Co2In2O5 (P63/mmc); PBE+U; unit cell volume 240.8 Å³; number of formula units Z 2; volume per atom 13.38 Å³
NaFeSnO4 (Pmc2_1); r²SCAN+U; unit cell volume 315.6 Å³; number of atoms in the cell 28
BiCu16Zn7AlGe7S32 (P-42m); B3LYP; cell volume (64 atoms) 1294 Å³; volume per atom 20.22 Å³
Li2AuBr (Fm-3m); vdW-DF3-opt2; unit cell volume 309.0 Å³; number of atoms in the cell 16; volume per atom 19.31 Å³
Ti4Ta4Mo3 (C2/m); DFT-r2SCAN; unit-cell volume 371.8 Å³; number of atoms in the cell 22
BaCaPt3Cu (R3m); r²SCAN+SOC; unit cell volume (hexagonal axes, Z = 3) 349.8 Å³
tetragonal ZrO2; WC; cell volume V 66.15 Å³; number of formula units Z 2
TaNbW2 (C2/c); PET-OMAD-S (machine-learned potential); volume of the conventional unit cell (16 atoms) 264.3 Å³
BaZn2As2 (P4/mmm); DFT-r2SCAN; cell volume V 112.5 Å³; number of formula units Z 1
InGa3N2As2 (P3m1); MS-PBEl; volume of the unit cell 144.2 Å³; number of formula units Z 1; volume per atom 18.02 Å³
ScNi2Si3 (I4/mmm); DFT-PBEsol; unit cell volume (24 atoms) 332.9 Å³; volume per atom 13.87 Å³
LiCu3Br4 (I-42m); DFT-r2SCAN; unit cell volume (Z = 2) 370.2 Å³
ZnCdGaAl3O8 (R3m); DFT-PBEsol; conventional cell volume (hexagonal axes, 42 atoms) 429.7 Å³
TaNbN2 (P2/m); LAK; unit-cell volume (12 atoms) 135.7 Å³
ZrNiGe (P4/nmm); DFT-r2SCAN; cell volume (6 atoms) 94.69 Å³
Rh3Ni (Fmmm); HSEsol; volume of the conventional unit cell 205.4 Å³; number of atoms in the cell 16